DFT results

Within the RPA on parting layers (on PBEsol's orbitals, with r²SCAN+rVV10's spacing and relaxation), InAsSe in Pnma, orthorhombic is found to have an exfoliation energy by the RPA of 21.4 meV/Å².